DFT results

## Mg2SrAs2O8 (#148)
SevenNet-0 (machine-learned potential) results
volume of the conventional unit cell (hexagonal axes): 501.9 Å³
number of atoms in the cell: 39

## AlCuAgLiSe4 (#82)
r2SCAN+rVV10 results
volume of the conventional unit cell: 361.6 Å³
number of formula units Z: 2

## CdSb-type zinc monoantimonide
r2SCAN results
volume of the conventional unit cell (16 atoms): 391.2 Å³

## Os3As2P4 (#31)
r2SCAN results
volume of the conventional unit cell (Z = 2): 279.4 Å³
volume per atom: 15.52 Å³

## hcp elemental magnesium (#194)
MACE-MPA-0 (machine-learned potential) results
volume of the conventional unit cell: 45.51 Å³
number of atoms in the cell: 2

## ordered BeSn0.5Si0.5As2 (#82)
PET-OMat-S (machine-learned potential) results
volume of the conventional unit cell (16 atoms): 336.2 Å³

## MgOsYLu (#216)
PBEsol results
volume of the conventional unit cell: 330.4 Å³
number of formula units Z: 4
volume per atom: 20.65 Å³

## CaAg6Ge2 (P4/mmm)
r2SCAN+SOC results
volume of the conventional unit cell (9 atoms): 171.5 Å³

## BiNa2SbO4 (#5)
r2SCAN results
volume of the conventional unit cell (16 atoms): 247.1 Å³
volume per atom: 15.45 Å³

## BaIn2H2 (P-3m1)
HSE06 results
volume of the conventional unit cell (Z = 1): 106.4 Å³

## Ga4InN4Sb (#160)
r2SCAN results
volume of the conventional unit cell (hexagonal axes): 449.5 Å³
number of atoms in the cell: 30
volume per atom: 14.98 Å³

## IrRhSr2O6 (#12)
r2SCAN results
volume of the conventional unit cell: 244.4 Å³
number of formula units Z: 2

## CaMn2Cm2Ti2O12 (#1)
r2SCAN+U results
volume of the conventional unit cell: 216.6 Å³
number of atoms in the cell: 19

## Sn2Ge3SiN8 (#12)
PBE results
volume of the conventional unit cell: 312.9 Å³
number of formula units Z: 2

## CoPSe (Pmn21)
vdW-DF2 results
volume of the conventional unit cell (6 atoms): 100.9 Å³

## Ni2CeLaGe4 (#38)
r2SCAN results
volume of the conventional unit cell: 303.8 Å³
number of formula units Z: 2
volume per atom: 18.99 Å³